Computed values

formula & space group & system & experimental value & functional & remark & result \\
\hline
Hf3WC4 & No. 221 & - & - & PBEsol & - & calculated energy gap 0.00 eV \\
CsTiBr3 & P63/mmc & - & - & r2SCAN & - & maximum local magnetic moment 1.48 μ_B; saturation magnetization 0.00 T; energy of the lowest non-ferromagnetic order relative to the ferromagnetic state -129 meV per magnetic atom \\
GePbC2 & No. 115 & - & - & GW (G₀W₀@PBE) & - & calculated smallest direct gap 0.930 eV \\
GaBPSb & P3m1 & - & - & MACE-MPA-0 (machine-learned potential) & - & volume 19.9 Å³ per atom \\
alpha-Li3N & - & - & - & HSE06 & - & calculated minimum direct energy gap 2.22 eV \\
rock-salt NaCl & Fm-3m & +1.6% uniaxial strain along [110], other dimensions held & unstrained NaCl (rocksalt, Fm-3m): band gap = 8.4 eV (80 K, direct, Γ15(3/2)-Γ1 interband threshold, optical absorption) & GLLB-SC & - & calculated energy gap 9.44 eV \\
IrCu & No. 123 & - & - & PBEsol & without LO-TO splitting & highest Γ-point phonon frequency 254 1/cm \\
K2Pt5Br12 & No. 2 & - & - & r2SCAN+rVV10 & - & magnetic moment per atom 0.00 μB/atom \\